formula & space group & system & theory & remark & result \\
\hline
IrCu$_5$Al$_6$ & Immm & - & DFT (r2SCAN) & - & stiffness coefficient c$_{44}$ 119 GPa; stiffness coefficient c$_{55}$ 23.0 GPa; stiffness coefficient c$_{66}$ 116 GPa \\
(001) MnCo$_2$Ga$_3$ surface & P4/mmm & top layer a half layer of Mn, then Ga & DFT (r2SCAN) & - & sphere-integrated magnetisation of the outermost manganese atoms 4.00 Bohr magnetons \\
AgCu$_2$PS$_4$ & Pmn2$_1$ & - & DFT (r2SCAN) & - & binding energy E$_b$ of the Frohlich hole polaron 15 meV; Fröhlich polaron binding energy E$_p$ (electron) 9 meV \\
SrScPt$_2$Zn & F222 & - & hybrid DFT (HSE06) & - & mean atomic volume 21.5 A^3/atom \\
(10$\bar{1}$0) Ca$_2$PdAl$_3$ surface & P6$_3$/mmc & d$_{slab}$ = 9.7 Å & HSE03 & - & calculated band-gap energy 0.00 eV \\
vertical WTe$_2$/PtTeSe heterostructure of monolayers & - & - & r²SCAN+rVV10 & - & binding energy E$_b$ 16.9 meV Å⁻²; interlayer distance d 3.58 Å; interlayer dipole step -0.344 eV \\
Ga$_3$AlBAs$_5$ & R3m & lattice parameters set to Ga$_3$AlBP$_5$ values & DFT (PBEsol) & - & bulk modulus 127 GPa \\
niobium-oxygen glass (28.6 at.% Nb and 71.4 at.% O) & - & nickel interstitial ($\mathrm{Ni_{i}}$), site-averaged & hybrid DFT (HSE06) & this method missed its lab check; a learned potential made the glass; often inside a band & vertical CTL (+2 → +3) vs. VBM -0.24 eV; unrelaxed charge transition level, energy below E$_{CBM}$, +2 → +3 in the +2 geometry 4.55 eV \\
LuF3 & Pm-3m & +1.2% uniaxial strain along [001] & DFT (PBEsol) & - & mean atomic volume 19.6 A^3/atom \\
BaYFe$_4$P$_4$ & P4/mmm & 3 GPa & DFT (r2SCAN) & - & lattice parameter along the a axis 3.783 Å; length of lattice vector c 10.78 Å; theoretical density 6.176 g/cc; average nearest-neighbor distance ⟨d$_{NN}$⟩ 2.362 Å; average of the 4 shortest interatomic distances from the Fe site 2.175 Å \\
SnSiO$_4$ & P1 & - & hybrid DFT (HSE06) & - & calculated band-gap energy 4.95 eV \\
ErFe2B2 & I4/mmm, no. 139 & (100) facet, film thickness 3.6 Å & DFT (r2SCAN) & doubtful: the cell isn't fully relaxed & γ$_{surf}$ 2.02 J m-2 \\
TaNi$_{14}$Si & P4/mmm & - & DFT (r2SCAN) & - & average volume of tantalum atoms by Bader partitioning 12.0 Å^3; average volume of nickel atoms by Bader partitioning 10.8 Å^3; average volume of silicon atoms by Bader partitioning 11.2 Å^3 \\
Ta$_2$Se/1L-ZrSe$_3$ & - & - & r²SCAN+rVV10 & - & unrelaxed separation energy per unit area 0.424 J m-2; monolayer–substrate separation 3.269 Å; contact work function 3.753 eV; ΔE$_{vac}$ on adding the sheet 1.406 eV \\
Hf$_3$Co$_6$Ga$_2$ & Im$\bar{3}$m & - & DFT (r2SCAN) & - & total magnetic moment per atom 0.55 Bohr magnetons per atom \\
vertical Mo$_x$W$_{1-x}$Se$_2$ (x = 0.25)/ZrS$_2$ heterostructure of monolayers & - & - & HSE06 with r²SCAN's spin-orbit shift & - & calculated band gap E$_g$ of the bottom layer 1.981 eV; calculated band gap E$_g$ of the top layer 1.741 eV \\
ScCoNiSi$_2$ & I$\bar{4}$m2 & - & r²SCAN + spin-orbit coupling & - & m$_{orb}$(Ni) for M ∥ c 0.011 Bohr magnetons; Ni orbital moment for magnetization along the a axis 0.003 Bohr magnetons \\
SrUO4 & R-3m & - & hybrid DFT (HSE06) & - & calculated direct band gap 3.996 eV \\
V$_2$In & I4/mmm & uniaxially strained by +3% along [001], zero transverse strain & HISS & - & calculated band-gap energy 0.00 eV \\
LiYbCu2P2 & P-3m1 & - & DFT (r2SCAN) & - & total magnetic moment per atom 0.00 Bohr magnetons per atom \\
GaAlO3 & Pna21 & - & DFT (r2SCAN) & - & n(O 2p) per atom summed over filled states 5.0; mean energy of the filled oxygen 2p states measured from the valence band edge -2.65 eV \\
Sc$_5$MgRh$_6$ & Immm & - & DFT (r2SCAN) & - & wavelength of the reflectance dip 410 nm; dip reflectivity R$_{dip}$ 30 % \\
Sr$_4$Rh & Cmce & - & r²SCAN, from the optical spectrum & - & Drude plasma frequency 2.58 eV \\
W3Mo & Fm-3m & - & DFT (r2SCAN) & without LO-TO splitting & ω$_{max}$(Γ) 225 cm^-1 \\
AuCo$_{2}$Te$_{4}$ & Fd$\bar{3}$m & - & DFT (r2SCAN) & - & volume-normalized absorption cross section of a small nanosphere in water (400–700 nm) 16 μm²/μm³; volume-normalized absorption cross section of a small nanosphere in water (700–1350 nm) 5.7 μm²/μm³ \\
K$_2$CuV$_2$O$_7$ & P$\bar{4}$2$_1$m & - & r²SCAN+rVV10 & - & modulus of rigidity 21 GPa; modulus of elasticity in tension 55 GPa \\
zinc-blende GeSi & F-43m & Cr on Ge's site & r²SCAN with HSE06 band edges & - & ε(0/-1) − E$_v$ 0.68 eV; E$_c$ − ε(0/-1) 0.41 eV \\
CsSb$_2$O$_4$(PO$_4$) & C2/m & - & DFT (r2SCAN) & - & stiffness coefficient c$_{44}$ 36.5 GPa; stiffness coefficient c$_{55}$ 39.3 GPa; stiffness coefficient c$_{66}$ 39.0 GPa; stiffness coefficient c$_{15}$ -7.4 GPa; stiffness coefficient c$_{25}$ -1.8 GPa; stiffness coefficient c$_{35}$ -1.7 GPa \\
Ni$_5$ZnGa$_2$ & I4/mmm & - & DFT (r2SCAN) & - & heat of formation -0.25 eV/atom \\
Ga$_7$AlP$_8$ & F$\bar{4}$3m & phosphorus antisite on the gallium site ($\mathrm{P_{Ga}}$), site at 0 0 0, multiplicity 4, Wyckoff letter a & r²SCAN with HSE06 band edges & - & ε(+2/+1) − E$_v$ 0.95 eV; E$_c$ − ε(+2/+1) 1.32 eV; ε(+1/0) − E$_v$ 1.30 eV; E$_c$ − ε(+1/0) 0.97 eV; ε(0/-1) − E$_v$ 1.95 eV; E$_c$ − ε(0/-1) 0.32 eV \\
V$_x$Hf$_{1-x}$B$_2$ (x = 0.75) & P6/mmm & disordered solid solution & DFT (r2SCAN) & - & heat of mixing 64.6 meV per atom; enthalpic interaction parameter 1.033 eV per shared site; theoretical density 6.93 g/cc; excess volume over the linear Vegard interpolation between end members 1.0 % \\
V$_4$AlC$_2$P & P$\bar{6}$m2 & - & DFT (r2SCAN) & metallic, and in good metals electrons carry most of the heat & electronic thermal conductivity from the Wiedemann–Franz law at 300 K 37 W/mK; B/G 1.36; P-wave velocity V$_P$ 8.78 km/s; shear sound velocity 5.35 km/s; Debye velocity 5.91 km/s; Debye temperature 781 K; glass limit of κ$_{lat}$ 2.1 W/mK \\